First-principles data

1. LiSnAsTe (Pca2₁): DFT-PBEsol theoretical density 4.72 g/cm^3
2. rock salt CoH: DFT (r2SCAN) theoretical density 7.42 g/cm^3, atomisation energy per atom 3.45 eV per atom
3. tsumoite (BiTe): r²SCAN+D4 theoretical density 7.92 g/cm^3, energy above the lowest-energy combination of other phases 4 meV/atom, DOS(EF) 0.02 per eV per atom; vs expt.: density 8.16 g/cm³ (tsumoite, natural mineral, directly measured)
4. LiTa2S4 (P-6m2): DFT (r2SCAN) theoretical density 6.67 g/cm^3, energy above the lowest-energy combination of other phases 26 meV/atom, atomisation energy per atom 5.53 eV per atom, DOS(EF) 0.33 per eV per atom
5. Mg2Ru (I4/mmm): DFT (r2SCAN) theoretical density 5.02 g/cm^3, energy above the lowest-energy combination of other phases 185 meV/atom, atomisation energy per atom 3.17 eV per atom, DOS(EF) 0.75 per eV per atom
6. CaMg₂Sb₂ (P3̄m1): DFT (r2SCAN) theoretical density 3.87 g/cm^3; vs expt.: density 3.95 g/cm³ (Al2CaSi2 type, direct density measurement)
7. ZrGeTe₃ (R3m): r²SCAN+rVV10 theoretical density 6.16 g/cm^3, energy above the lowest-energy combination of other phases 29 meV/atom, atomisation energy per atom 4.16 eV per atom, DOS(EF) 0.26 per eV per atom
8. Cd(HF)(AsF₆)₂ (P2₁/c): DFT (r2SCAN) theoretical density 3.76 g/cm^3, energy above the lowest-energy combination of other phases -7 meV/atom, atomisation energy per atom 3.47 eV per atom
9. BiClF₂ (R3m): vdW-DF-cx theoretical density 6.45 g/cm^3, energy above the lowest-energy combination of other phases 46 meV/atom
10. KLi₂P (Pmmn): DFT (r2SCAN) theoretical density 1.61 g/cm^3, energy above the lowest-energy combination of other phases -15 meV/atom, atomisation energy per atom 2.51 eV per atom
11. Sc₂(CN₂)₃ (R3̄c): DFT (r2SCAN) theoretical density 2.35 g/cm^3, energy above the lowest-energy combination of other phases -67 meV/atom, atomisation energy per atom 6.28 eV per atom
12. FeH(OH)F₂·H₂O (C2/m): r²SCAN+rVV10 theoretical density 2.75 g/cm^3, energy above the lowest-energy combination of other phases 55 meV/atom, atomisation energy per atom 3.87 eV per atom
13. ErNiGe₂ (Immm): DFT-PBE theoretical density 8.77 g/cm^3, energy above the lowest-energy combination of other phases -27 meV/atom, DOS(EF) 0.39 per eV per atom
14. CsVTcO₅ (P2₁/m): r²SCAN+U theoretical density 4.96 g/cm^3, energy above the lowest-energy combination of other phases 64 meV/atom
15. RaSeO₄ (I4₁/a): DFT-PBEsol theoretical density 6.16 g/cm^3
16. CsFeF₄ (I4̄2m): r²SCAN+U theoretical density 3.07 g/cm^3